1. CoNb2O6 (Pbcn): r²SCAN+U mean on site force constant (Co) 154 N/m, mean on site force constant (Nb) 505 N/m, mean on site force constant (O) 222 N/m
2. orthorhombic CoHfAs (Pnma): r2SCAN mean on site force constant (Hf) 200 N/m, mean on site force constant (Co) 137 N/m, mean on site force constant (As) 232 N/m
3. monoclinic RuAlO4 (P21/c): r2SCAN mean on site force constant (Al) 253 N/m, mean on site force constant (Ru) 571 N/m, mean on site force constant (O) 260 N/m
4. monoclinic V4NiCuO12 (C2): r²SCAN+U mean on site force constant (Cu) 155 N/m, mean on site force constant (Ni) 180 N/m, mean on site force constant (V) 742 N/m, mean on site force constant (O) 253 N/m
5. rhombohedral magnesium hexafluorosilicate (MgSiF6) (R-3): r2SCAN mean on site force constant (Mg) 187 N/m, mean on site force constant (Si) 643 N/m, mean on site force constant (F) 199 N/m